{"compound": "cubic BeCoLiH6", "space_group": "#216", "method": "DFT-r2SCAN", "net moment per formula unit [μB]": 0.00}